crystal & space group & method & unit cell volume [Å³] & number of formula units Z \\
\hline
ThRuSi & I4$_{1}$md & r²SCAN & 251.3 & 4 \\